{"formula": "Co2GaLiO4", "sg": "I-42m, tetragonal", "xc": "ωB97X", "net magnetic moment [μB per atom]": 0.0}